DFT results

| Crystal | Symmetry | Case | Functional | Remark | Result |
|---|---|---|---|---|---|
| Ga2Te2BrI | Cm | neutral I-on-Br antisite, 36-atom cell | B3PW91 | - | computed width of the largest electronic gap close to EF 2.140 eV; computed highest occupied to lowest unoccupied eigenvalue gap 2.140 eV |
| KNb4O4N | P4/mmm | - | r²SCAN | - | K0 117 GPa |
| Zr4Fe2N (zirconium iron nitride) | Fd-3m | Nb in dilute solid solution | r²SCAN | it replaces Zr; with a chemical potential of 0.0 eV for the replaced atom | enthalpy of solution from the pure element -0.38 eV |
| Mn5VO8 (manganese vanadium oxide) | C2/m | - | r2SCAN+U | - | net magnetic moment μ 0.29 μ_B/atom |
| TiCd | P4/nmm | - | r²SCAN | - | Vzz at the Ti nucleus -0.99 ×10²¹ V/m²; asymmetry parameter η of the Ti EFG tensor 0.00; Ti NQCC (absolute value) 5.92 MHz; maximum titanium nuclear quadrupole resonance (NQR) frequency 1.27 MHz; Vzz at the Cd nucleus -5.42 ×10²¹ V/m²; asymmetry parameter η of the Cd EFG tensor 0.00 |
| intermetallic SrScPt2In | I-4m2 | Mg_In, on 1 of 5 sublattice sites | GGA-PBEsol | - | electronic density of states near the Fermi level (within about 0.4 eV) 0.630 states/eV per atom |
| Al2O3 covered by Pt3Cu | - | - | r²SCAN | a learned potential made the glass; this method failed a lab check: effective work function on HfO₂ | Φm,eff 5.231 eV |
| FeRh4Ga3 | P4/mmm | - | r²SCAN | - | ρλ along the worst axis 46.2 ×10⁻¹⁶ Ω m² |
| intermetallic Tl8Bi | I4/mmm | - | r²SCAN | - | free-carrier plasma frequency 5.38 eV; rms Fermi velocity ⟨v_F²⟩^(1/2) 8.99 ×10⁵ m/s; ρλ 16.0 ×10⁻¹⁶ Ω m²; smallest intraband plasma frequency 5.25 eV; maximum plasma frequency 5.63 eV; ρ × λ (best axis) 13.8 ×10⁻¹⁶ Ω m² |
| intermetallic NiPt3Ga | Cmcm | - | r²SCAN | - | theoretical density 16.84 g/cm³; energy relative to competing phases 5 meV/atom; cohesive energy Ec 5.31 eV per atom; DOS at EF 0.57 per eV per atom |
| Sn in place of Ga or In at the interface of In0.25Ga0.75As on GaAs(001) | - | 1.56×10¹⁴ per cm² | r²SCAN | - | E_rel (Ga site, GaAs interior, main interface site = 0) 0.09 eV; energy for Ga-site substitution in the seventh GaAs atomic plane with respect to the main interfacial site 0.07 eV; relative energy (substituting for Ga in atomic layer 3 of GaAs, vs. main interface site) 0.02 eV; relative energy E_rel at the gallium site in the 1st atomic plane of GaAs (main interface site taken as zero) 0.03 eV; energy at the In site in the second atomic layer of In0.25Ga0.75As relative to the main interface site 0.08 eV; energy at the Ga site in the second atomic layer of In0.25Ga0.75As relative to the main interface site 0.00 eV |
| ZnWO4 (zinc tungsten oxide) | C2 | - | r²SCAN | - | relative energy E_rel (reference: P2/c ordering) 152.4 meV/atom |
| Na3LaPu2Se6 (sodium lanthanum plutonium selenide) | C2/m | - | r2SCAN+rVV10 | - | energy above the convex hull 1 meV/atom; cohesive energy Ec 4.45 eV per atom; theoretical density 6.01 g/cm³; heat of formation with spin-orbit effects included -1.832 eV per atom |
| Al2O3–La2O3–TiO2 glass (70.4 mol% Al2O3, 14.8 mol% La2O3, 14.8 mol% TiO2) | - | - | r2SCAN+rVV10 | a learned potential made the glass | harmonic lattice specific heat CV at 500 K 0.760 J/g·K; harmonic lattice specific heat CV at 600 K 0.796 J/g·K |
| intermetallic ZrCrMn | Imma | - | r²SCAN | - | imaginary part of the interband dielectric function at 3 eV 16; imaginary part of the interband dielectric function at 5 eV 9.8 |
| Cr2TeO6(100) slab | P4_2/mnm | - | r2SCAN+U | - | γ_surf 1.69 J/m2 |